Computed values

PdAu2Al6 (Immm) by r2SCAN -> net magnetisation 0.00 μB per formula unit